Sr2Sn [Pnma] by r²SCAN => net magnetisation per formula unit 0.00 μ_B
orthorhombic silver sulfide bromide [Fmm2, No. 42] by GGA-PBEsol => net magnetisation per formula unit 0.00 μ_B
monoclinic AuAg₂CsTe₂ [C2/m, No. 12] by r2SCAN+rVV10 => net magnetisation per formula unit 0.00 μ_B
rhombohedral Sc₃Cd₂SbS₈ [R3̄m, No. 166] by HSE => net magnetisation per formula unit 0.00 μ_B
triclinic Mn₂LiAsO₆ [P1, No. 1] by r2SCAN+U => net magnetisation per formula unit 0.00 μ_B
Mn2FeGa2Al [P4/nmm] by r²SCAN (remark: the magnetic order is undecided) => net magnetisation per formula unit 0.00 μ_B
cubic MnZn₃ [Pm3̄m, No. 221] by GGA-PBEsol (remark: not the ground state) => net magnetisation per formula unit 2.29 μ_B
triclinic PtSi₃P₂ [P1, No. 1] by r²SCAN => net magnetisation per formula unit 0.00 μ_B
rhombohedral Sn₅GaSr [R3̄m, No. 166] by r²SCAN => net magnetisation per formula unit 0.00 μ_B
Li2ZrBr4Cl2 [Fddd] by r²SCAN => net magnetisation per formula unit 0.00 μ_B
tetragonal dimolybdenum boride by r²SCAN => net magnetisation per formula unit 0.00 μ_B
monoclinic Pt₄VSe₁₀ [C2/m, No. 12] by r2SCAN+rVV10 (remark: another spin order may be lower) => net magnetisation per formula unit 1.55 μ_B